| compound | space group | method | RPA energy of formation ΔE_f [eV per atom] | RPA atomization energy per atom [eV per atom] |
|---|---|---|---|---|
| AlTeI | No. 58 | the RPA on formation and cohesion (on r2SCAN's orbitals) | -0.73 | 2.94 |
| Al3FeSc4 | No. 229 | the RPA on formation and cohesion (on r2SCAN's orbitals) | -0.37 | 4.07 |